At the optB88-vdW level, PdCoO$_{2}$ delafossite shows a density of electronic states g(E) within roughly 0.4 eV on either side of the Fermi level of 0.342 states/eV per atom.
According to DFT (r2SCAN), In2Ga3O7 [P63/mmc] has an absolute reflectance anisotropy between polarizations at 633 nm of 9 points, an average interband ε$_{2}$ from 800 to 2500 nm of 4.3, a mean absorption cross section per unit volume of a small sphere in water at wavelengths from 700 to 1350 nm of 39.7 μm² per μm³ and a mean absorption cross section per unit volume of a small sphere in water at wavelengths from 400 to 700 nm of 1.8 μm² per μm³.
At the DFT-LDA level, trigonal CSi$_{5}$ [P3m1, no. 156] shows a density of electronic states g(E) within roughly 0.4 eV on either side of the Fermi level of 0.101 states/eV per atom.
According to DFT (r2SCAN), the (112) facet of tetragonal TaMn$_{2}$Pt$_{9}$ [P4/mmm, no. 123] has a γ$_{surf}$ of 2.06 J m-2.